{"formula": "Si3ThTi", "sg": "P6_3/mmc", "xc": "r2SCAN meta-GGA", "Th 6d electron count per atom (filled states)": 2.8, "band center ε_6d − EF of occupied Th states [eV]": -3.75, "Th 5f electron count per atom (filled states)": 0.7, "band center ε_5f − EF of occupied Th states [eV]": -1.67, "Ti 3d electron count per atom (filled states)": 3.1, "band center ε_3d − EF of occupied Ti states [eV]": -1.90}
{"formula": "CeCl6Mg", "sg": "C2/m", "xc": "r²SCAN+rVV10", "Ce 5d electron count per atom (filled states)": 1.9, "Ce 4f electron count per atom (filled states)": 1.0, "band center ε_4f − E_VBM of occupied Ce states [eV]": -0.89, "Cl 3p electron count per atom (filled states)": 5.4, "band center ε_3p − E_VBM of occupied Cl states [eV]": -1.35}